r²SCAN gives Ni9Zn2Al (P4/mmm) a dNN(Ni–Al) of 2.49 Å, a nearest-neighbour Ni–Ni distance of 2.49 Å and a dNN(Ni–Zn) of 2.50 Å.